Ba2InBi2 [Cmc21] was studied in r²SCAN+rVV10, where its minimum In–Bi interatomic distance equals 3.02 Å and its minimum Ba–Bi interatomic distance equals 3.52 Å.
BaTiCuAs2 [I-4m2] was studied in DFT-r2SCAN, where its magnetic polarization J equals 0.085 T and its spin polarization ratio at the Fermi level equals 64 %.
CaInGa3 [Pmn21] was studied in DFT-r2SCAN, where its elastic stiffness constant C44 equals 52.7 GPa, its elastic stiffness constant C55 equals 32.5 GPa and its elastic stiffness constant C66 equals 31.8 GPa.
Within DFT-r2SCAN, La7Ag3 [P63mc] is found to have a minimum La–Ag interatomic distance of 3.13 Å.
Within DFT-r2SCAN, IrPt2PdSi4 [Pm] (+2% biaxial strain in the (010) plane, other dimensions held) is found to have a near-Fermi-level density of states (DOS, window half-width ≈ 0.2 eV) of 0.226 states/eV per atom, a strain-induced change in total energy of 15.67 meV atom⁻¹ and an avg. in-plane stress (+ = tension) of 7.949 GPa.
Within r²SCAN + spin-orbit coupling, LiAg3TiSe4 [P-43m] is found to have a spin-orbit splitting energy Δ0 of the valence band of 0.064 eV, a valence-band spin-splitting energy of 0.00 meV and a conduction-band spin splitting Δc of 0.00 meV.
Within r²SCAN+rVV10, In2GaF5 [C2/c] (remark: without LO-TO splitting) is found to have a highest-frequency Γ mode without LO–TO splitting of 560 cm⁻¹.
Within HSE06+D3, ZnSiSb2 [I-42d] is found to have a volume per atom of 26.3 Å³/atom.
Within PBEsol+DMFT, TiMnS4 [C2/m] is found to have a largest paramagnetic-state d-shell local moment at long times of 2.924 Bohr magnetons and a maximum equal-time d-shell moment of 3.194 Bohr magnetons.
MnIn(BF4)2 [P-3m1] was studied in r²SCAN+U (remark: has imaginary modes), where its softest phonon mode frequency (negative if unstable) equals -94 cm⁻¹.
Within DFT-r2SCAN, discandium carbide [P-3m1] is found to have a volume per atom of 18.1 Å³/atom.
Positive charge carriers (holes) in ZnGa2GeN4 [I-42m] was studied in HSE06 + spin-orbit coupling, where its 900 K Seebeck coefficient when doped to 1e+18 carriers per cubic centimeter equals 776 μV K⁻¹, its 900 K Seebeck coefficient when doped to 1e+19 carriers per cubic centimeter equals 577 μV K⁻¹, its 900 K Seebeck coefficient when doped to 1e+20 carriers per cubic centimeter equals 381 μV K⁻¹ and its 900 K Seebeck coefficient when doped to 1e+21 carriers per cubic centimeter equals 195 μV K⁻¹.
Ni2Pd2Pt5 [C2/m] was studied in DFT-r2SCAN, where its electric field gradient Vzz at Ni equals 3.49 ×10²¹ V/m², its quadrupole asymmetry parameter for nickel equals 0.20, its magnitude of the Ni quadrupole coupling constant equals 13.7 MHz, its maximum nickel nuclear quadrupole resonance (NQR) frequency equals 6.88 MHz and its electric field gradient Vzz at Pd equals -1.09 ×10²¹ V/m².
Rb2CuVI6 [C2] was studied in r²SCAN+U+rVV10, where its calculated VBM–CBM gap equals 0.40 eV.
Within DFT-r2SCAN, NbMn2Pd8 [C2/m] is found to have an electronic density of states at the Fermi level N(EF) of 0.49 per eV per atom.
Within r²SCAN with HSE06 band edges, the Se_i defect in chalcopyrite copper aluminum selenide is found to have a no-phonon line energy for hole trapping by the defect in charge state -2 of 1.93 eV, a Franck-Condon shift dFC for capture of a hole by a center of charge -2 of 0.42 eV, a PL band maximum ħω_max for radiative capture of a VBM hole in charge state -2 of 1.51 eV and a FWHM at 300 K of the luminescence from hole capture by a centre of charge -2 of 0.36 eV.